First-principles data

Compound	Symmetry	Method	Result
H9SrTc	P63/mmc	DFT-HSE06	calculated Eg 4.29 eV
P3SiZr2	P-4m2	DFT-r2SCAN	imaginary part of the interband dielectric function at 0.5 eV 24; imaginary part of the interband dielectric function at 0.75 eV 19; imaginary part of the interband dielectric function at 1 eV 22; imaginary part of the interband dielectric function at 1.25 eV 18; imaginary part of the interband dielectric function at 1.5 eV 15; imaginary part of the interband dielectric function at 2 eV 17
Na3Y2US6	C2/m	DFT-r2SCAN	main component Vzz of the EFG tensor at Y 1.34 ×10²¹ V/m²; EFG asymmetry parameter η at the Y site 0.09
GeNbTe4Ti	Cm	r2SCAN+rVV10	heat of formation -0.45 eV atom⁻¹